DFT results

Formula	Symmetry	Functional	Sommerfeld parameter γ [mJ/(mol K²)]
FeV2S6	C2/m, monoclinic	PBEsol+DMFT	8.937
TaFeB4	P6/mmm, hexagonal	PBEsol+DMFT	7.044
TaMoCo	P3m1, trigonal	PBEsol+DMFT	14.142
FeIr3	Fmmm, orthorhombic	PBEsol+DMFT	22.368
CuFeS2 (copper iron disulfide)	C2, monoclinic	PBEsol+DMFT	16.444
RuGe	Pm-3m, cubic	PBEsol+DMFT	0.884
VCoGe2	P4/nmm, tetragonal	PBEsol+DMFT	10.196
TaMn4Au	F-43m, cubic	PBEsol+DMFT	53.808